With PBEsol, we obtain for In6Te2S (C2/m) an electronic density of states near the Fermi level (within about 0.2 eV) of 0.323 states/eV per atom.
With LDA, we obtain for TiSnO (P3m1, trigonal) (on the lattice of HfSnO) an electronic density of states near the Fermi level (within about 0.2 eV) of 0.829 states/eV per atom and a mean Fermi speed of 3.225 10⁵ m/s.
Calculations on SrCa2Ga3 (P4/mmm) with r²SCAN+SOC (remark: doubtful) yield an electronic density of states near the Fermi level (within about 0.2 eV) of 0.524 states/eV per atom.
With PBEsol, we obtain for CrFe3PtNi (Pmm2, orthorhombic) (at 2.5 GPa) (remark: doubtful) an electronic density of states near the Fermi level (within about 0.2 eV) of 0.936 states/eV per atom, a DOS spin polarization near EF of -16.33 % and a largest single-site spin moment (m_max) of 2.587 Bohr magnetons.
With r2SCAN, we obtain for MgMnSi (P4/nmm) an electronic density of states near the Fermi level (within about 0.2 eV) of 0.516 states/eV per atom, a DOS spin polarization near EF of -22.78 %, a Voigt–Reuss–Hill shear modulus of 57.02 GPa, an aggregate Young's modulus Y (VRH) of 136.9 GPa, a C11 of 142.6 GPa and a C12 of 39.10 GPa.
Calculations on Zr4GaN3 (Pm-3m, cubic) with PBEsol yield an electronic density of states near the Fermi level (within about 0.2 eV) of 0.361 states/eV per atom, a Voigt–Reuss–Hill shear modulus of 112.8 GPa, an aggregate Young's modulus Y (VRH) of 284.8 GPa, a C11 of 424.1 GPa, a C12 of 87.00 GPa and a C44 of 85.81 GPa.
With AM05, we obtain for Nb5In (P4/mmm, tetragonal) an electronic density of states near the Fermi level (within about 0.2 eV) of 0.771 states/eV per atom.
Calculations on ErPtO2 (R-3m, rhombohedral) with PBEsol (remark: doubtful) yield an electronic density of states near the Fermi level (within about 0.2 eV) of 1.009 states/eV per atom, a mean Fermi speed of 1.712 10⁵ m/s and a DOS spin polarization near EF of -64.08 %.
Calculations on ordered Si0.5Ge0.1Sn0.4 (R3m, rhombohedral) (at 4 GPa) with PBEsol yield an electronic density of states near the Fermi level (within about 0.2 eV) of 0.033 states/eV per atom.
With HISS+SOC, we obtain for MoPtGa (Cmmm, orthorhombic) (remark: doubtful: it relaxed to a cell whose proportions differ from the given one's by over 8%) an electronic density of states near the Fermi level (within about 0.2 eV) of 0.250 states/eV per atom.
Calculations on RbCuAlF6 (P312, trigonal) with PBEsol (remark: doubtful: the average over energy may be far from the value at the Fermi level itself, and can even change the other way) yield an electronic density of states near the Fermi level (within about 0.2 eV) of 0.582 states/eV per atom.
With LDA+SOC, we obtain for TaSe2 (tantalum diselenide) (R-3m, rhombohedral) (+1% biaxial strain in the (0001) plane) an electronic density of states near the Fermi level (within about 0.2 eV) of 0.614 states/eV per atom and a mean Fermi speed of 4.403 10⁵ m/s.
With r²SCAN-L, we obtain for MgTa2Zr (P4mm, tetragonal) an electronic density of states near the Fermi level (within about 0.2 eV) of 0.987 states/eV per atom.
Calculations on Sc3Cu4Si2 (P-62m, hexagonal) with WC yield an electronic density of states near the Fermi level (within about 0.2 eV) of 0.552 states/eV per atom.
Calculations on LaNiGe2Si (I4mm, tetragonal) with PBEsol yield an electronic density of states near the Fermi level (within about 0.2 eV) of 0.243 states/eV per atom, a Voigt–Reuss–Hill shear modulus of 56.24 GPa, an aggregate Young's modulus Y (VRH) of 143.9 GPa, a C11 of 164.4 GPa, a C12 of 89.76 GPa and a C13 of 73.19 GPa.
With r²SCAN+D3(BJ), we obtain for NbSnS2Se2 (P-6m2, hexagonal) an electronic density of states near the Fermi level (within about 0.2 eV) of 0.607 states/eV per atom.